Computed values

We ran DFT (r2SCAN) on Rh2AgSn2 (P4/mbm, no. 127) and found that its electron occupation of the 4d subshell per rhodium atom is 8.5, its occupied Rh 4d band centre relative to E_F is -2.82 eV, its electron occupation of the 4d subshell per silver atom is 9.8, its occupied Ag 4d band centre relative to E_F is -4.88 eV, its electron occupation of the 5s subshell per tin atom is 1.3 and its occupied Sn 5s band centre relative to E_F is -8.57 eV.
When Ag3Bi3TiSe8 (R-3m, no. 166) is calculated with r²SCAN+rVV10, the electron occupation of the 4d subshell per silver atom is 9.8, the occupied Ag 4d band centre relative to the VBM is -3.90 eV, the electron occupation of the 6s subshell per bismuth atom is 2.0, the occupied Bi 6s band centre relative to the VBM is -10.87 eV, the electron occupation of the 6p subshell per bismuth atom is 2.3 and the electron occupation of the 3d subshell per titanium atom is 2.5.
We ran r²SCAN+rVV10 on C15H17N5S2 (P-1, no. 2) and found that its electron occupation of the 3p subshell per sulfur atom is 4.1 and its occupied S 3p band centre relative to the VBM is -3.11 eV.
We ran r²SCAN+U on YMn2PaO8 (C2, no. 5) and found that its electron occupation of the 4d subshell per yttrium atom is 1.1, its occupied Y 4d band centre relative to the VBM is -2.88 eV, its electron occupation of the 3d subshell per manganese atom is 4.8, its occupied Mn 3d band centre relative to the VBM is -3.83 eV, its electron occupation of the 6d subshell per protactinium atom is 1.5 and its occupied Pa 6d band centre relative to the VBM is -3.52 eV.
When La2Ni4CuGe3 (P-4m2, no. 115) is calculated with DFT (r2SCAN), the electron occupation of the 5d subshell per lanthanum atom is 2.3, the occupied La 5d band centre relative to E_F is -2.72 eV, the electron occupation of the 4f subshell per lanthanum atom is 0.2, the occupied La 4f band centre relative to E_F is -1.85 eV, the electron occupation of the 3d subshell per nickel atom is 8.9 and the occupied Ni 3d band centre relative to E_F is -1.84 eV.
When CrTiSnO6 (P42nm, no. 102) is calculated with r²SCAN+U, the electron occupation of the 3d subshell per chromium atom is 3.9, the occupied Cr 3d band centre relative to the VBM is -3.13 eV, the electron occupation of the 3d subshell per titanium atom is 1.8, the occupied Ti 3d band centre relative to the VBM is -3.78 eV, the electron occupation of the 5s subshell per tin atom is 0.6 and the occupied Sn 5s band centre relative to the VBM is -7.00 eV.
We ran r²SCAN+rVV10 on Cs3Rb2InBr6 (C2/m, no. 12) and found that its electron occupation of the 5p subshell per cesium atom is 6.0, its occupied Cs 5p band centre relative to the VBM is -7.59 eV, its electron occupation of the 4p subshell per rubidium atom is 6.0, its occupied Rb 4p band centre relative to the VBM is -9.97 eV, its electron occupation of the 5s subshell per indium atom is 1.9 and its occupied In 5s band centre relative to the VBM is -2.20 eV.
When FeIr6Ga (P4/mmm, no. 123) is calculated with DFT (r2SCAN), the electron occupation of the 3d subshell per iron atom is 6.5, the occupied Fe 3d band centre relative to E_F is -3.54 eV, the electron occupation of the 5d subshell per iridium atom is 7.9, the occupied Ir 5d band centre relative to E_F is -3.31 eV, the electron occupation of the 4s subshell per gallium atom is 1.1 and the occupied Ga 4s band centre relative to E_F is -7.99 eV.
When Na3PtGa3O8 (R-3m, no. 166) is calculated with DFT (r2SCAN), the electron occupation of the 5d subshell per platinum atom is 7.7, the occupied Pt 5d band centre relative to the VBM is -3.14 eV, the electron occupation of the 4s subshell per gallium atom is 0.6, the occupied Ga 4s band centre relative to the VBM is -5.53 eV, the electron occupation of the 4p subshell per gallium atom is 0.7 and the occupied Ga 4p band centre relative to the VBM is -3.79 eV.
When Sr3InO (C2/c, no. 15) is calculated with r²SCAN+rVV10, the electron occupation of the 5s subshell per indium atom is 1.7, the occupied In 5s band centre relative to E_F is -4.97 eV, the electron occupation of the 5p subshell per indium atom is 3.3, the occupied In 5p band centre relative to E_F is -0.74 eV, the electron occupation of the 2p subshell per oxygen atom is 5.4 and the occupied O 2p band centre relative to E_F is -4.01 eV.
We ran r²SCAN+rVV10 on Ac4ThP5 (I4/m, no. 87) and found that its electron occupation of the 3p subshell per phosphorus atom is 3.8 and its occupied P 3p band centre relative to E_F is -2.41 eV.
We ran DFT (r2SCAN) on Fr4NaHg3F12 (Im-3m, no. 229) and found that its electron occupation of the 5d subshell per mercury atom is 9.8, its occupied Hg 5d band centre relative to E_F is -4.58 eV, its electron occupation of the 2p subshell per fluorine atom is 5.7 and its occupied F 2p band centre relative to E_F is -2.35 eV.
When KLi6IrO6 (R-3m) is calculated with DFT (r2SCAN), the electron occupation of the 3p subshell per potassium atom is 5.9, the occupied K 3p band centre relative to the VBM is -14.18 eV, the electron occupation of the 5d subshell per iridium atom is 6.4, the occupied Ir 5d band centre relative to the VBM is -4.46 eV, the electron occupation of the 2p subshell per oxygen atom is 5.2 and the occupied O 2p band centre relative to the VBM is -3.36 eV.
We ran DFT (r2SCAN) on Hf3NbRu4 (Pmmm, no. 47) and found that its electron occupation of the 5d subshell per hafnium atom is 2.9, its occupied Hf 5d band centre relative to E_F is -3.39 eV, its electron occupation of the 4d subshell per niobium atom is 4.0, its occupied Nb 4d band centre relative to E_F is -3.45 eV, its electron occupation of the 4d subshell per ruthenium atom is 7.3 and its occupied Ru 4d band centre relative to E_F is -3.28 eV.
When Ba4MgU3O12 (C2/m, no. 12) is calculated with r²SCAN+U, the electron occupation of the 5p subshell per barium atom is 5.9, the occupied Ba 5p band centre relative to the VBM is -13.61 eV, the electron occupation of the 6d subshell per uranium atom is 1.6, the occupied U 6d band centre relative to the VBM is -5.46 eV, the electron occupation of the 5f subshell per uranium atom is 2.7 and the occupied U 5f band centre relative to the VBM is -2.66 eV.
When HfFeGe (I4/mmm) is calculated with DFT (r2SCAN), the electron occupation of the 5d subshell per hafnium atom is 3.2, the occupied Hf 5d band centre relative to E_F is -2.34 eV, the electron occupation of the 3d subshell per iron atom is 6.7, the occupied Fe 3d band centre relative to E_F is -2.72 eV, the electron occupation of the 4s subshell per germanium atom is 1.3 and the occupied Ge 4s band centre relative to E_F is -9.48 eV.
We ran r²SCAN+U on NaNi2(SeO4)2(OH)·H2O (Cm, no. 8) and found that its electron occupation of the 3d subshell per nickel atom is 8.2, its occupied Ni 3d band centre relative to the VBM is -2.30 eV, its electron occupation of the 1s subshell per hydrogen atom is 0.3, its occupied H 1s band centre relative to the VBM is -7.04 eV, its electron occupation of the 4p subshell per selenium atom is 1.4 and its occupied Se 4p band centre relative to the VBM is -5.96 eV.
We ran DFT (r2SCAN) on Ba8Rh2Pd (C2/m) and found that its electron occupation of the 5p subshell per barium atom is 6.0, its occupied Ba 5p band centre relative to E_F is -14.11 eV, its electron occupation of the 4d subshell per rhodium atom is 9.1, its occupied Rh 4d band centre relative to E_F is -1.73 eV, its electron occupation of the 4d subshell per palladium atom is 9.7 and its occupied Pd 4d band centre relative to E_F is -2.62 eV.
When KMgScS3 (P21/m, no. 11) is calculated with r²SCAN+rVV10, the electron occupation of the 3p subshell per potassium atom is 6.0, the occupied K 3p band centre relative to the VBM is -12.89 eV, the electron occupation of the 3d subshell per scandium atom is 1.6, the electron occupation of the 3p subshell per sulfur atom is 5.1 and the occupied S 3p band centre relative to the VBM is -1.73 eV.
When Ba3YInS6 (R-3c, no. 167) is calculated with r²SCAN+rVV10, the electron occupation of the 3p subshell per sulfur atom is 5.1 and the occupied S 3p band centre relative to the VBM is -1.41 eV.
We ran r²SCAN+rVV10 on CsKTl2Br4 (P2/m, no. 10) and found that its electron occupation of the 5p subshell per cesium atom is 6.0, its occupied Cs 5p band centre relative to the VBM is -7.12 eV, its electron occupation of the 3p subshell per potassium atom is 6.0, its occupied K 3p band centre relative to the VBM is -12.68 eV, its electron occupation of the 6s subshell per thallium atom is 2.0 and its occupied Tl 6s band centre relative to the VBM is -3.55 eV.
When Ca2HgPb (Fm-3m, no. 225) is calculated with DFT (r2SCAN), the electron occupation of the 5d subshell per mercury atom is 10, the occupied Hg 5d band centre relative to the VBM is -7.74 eV, the electron occupation of the 6s subshell per lead atom is 1.8, the occupied Pb 6s band centre relative to the VBM is -8.72 eV, the electron occupation of the 6p subshell per lead atom is 4.2 and the occupied Pb 6p band centre relative to the VBM is -1.67 eV.
We ran DFT (r2SCAN) on VW2 (Fmmm) and found that its electron occupation of the 3d subshell per vanadium atom is 3.9, its occupied V 3d band centre relative to E_F is -1.48 eV, its electron occupation of the 5d subshell per tungsten atom is 5.0 and its occupied W 5d band centre relative to E_F is -2.67 eV.
We ran DFT (r2SCAN) on La3RuCu (C2/m, no. 12) and found that its electron occupation of the 3d subshell per copper atom is 9.7 and its occupied Cu 3d band centre relative to E_F is -3.07 eV.